Simulation summary

- Cs$_4$SrSb$_2$ (No. 122): GGA-PBE total magnetic moment 0.00 μB per formula unit
- RaBaFeWO$_6$ (No. 119): r²SCAN total magnetic moment 0.00 μB per formula unit
- In$_2$CrN$_3$ (No. 12): HSE total magnetic moment 0.00 μB per formula unit
- Lu$_{15}$InV$_{16}$O$_{64}$ (No. 119): r²SCAN total magnetic moment 0.00 μB per formula unit
- δ-TaNi$_3$: r²SCAN total magnetic moment 0.00 μB per formula unit
- NiCo$_2$O$_2$F$_4$ (No. 136): r2SCAN+U total magnetic moment 6.00 μB per formula unit
- LuO(OH) (lutetium oxyhydroxide) (No. 186): r2SCAN+D4 total magnetic moment 0.00 μB per formula unit
- PbTiO$_4$ (No. 109): r2SCANh total magnetic moment 0.00 μB per formula unit